Simulation summary

crystal  space group  theory  result
V(PO4)F  P-1  r2SCAN+U  electron effective mass at 8° from the a axis 1.5 m_e; effective electron mass at 21° to the b* axis 5.1 m_e; effective mass mn* for electrons 14° away from [01−1] 9.3 m_e
CrAgBaSe3  P21/m, No. 11  DFT-r2SCAN  effective mass of electrons along the crystallographic b axis 1.1 m_e; electron effective mass along c 2.5 m_e; electron effective mass perpendicular to the bc plane 26 m_e
Mn3SnP4O16  Pm, No. 6  r2SCAN+U  effective mass of electrons along the crystallographic b axis 1.0 m_e; electron effective mass along c 18 m_e
Cr5KSe8  C2/m, No. 12  DFT-r2SCAN  effective mass mn* for electrons 21° away from [101] 0.90 m_e; effective mass of electrons along the crystallographic b axis 1.9 m_e; effective mass mn* for electrons 18° away from [10−1] 7.3 m_e
Sr2SeBr2  R-3m, No. 166  r2SCAN+rVV10  effective mass of conduction electrons within the a–b plane 0.52 m_e; electron effective mass along c 2.7 m_e
NbFeBa2O6  P-3m1, No. 164  r2SCAN+U  effective mass of conduction electrons within the a–b plane 1.7 m_e; electron effective mass along c 30 m_e
C9H15NO7  Cc, No. 9  r2SCAN+rVV10  me* at 13° from the ab-plane normal 1.8 m_e; electron effective mass at 13° from the a axis 3.6 m_e; effective mass of electrons along the crystallographic b axis 17 m_e
ordered ZrSe1.5S1.5  Pm, No. 6  r2SCAN+rVV10  effective mass of electrons along the crystallographic b axis 0.42 m_e; electron effective mass at 4° from the a axis 0.77 m_e; me* at 4° from the ab-plane normal 3.0 m_e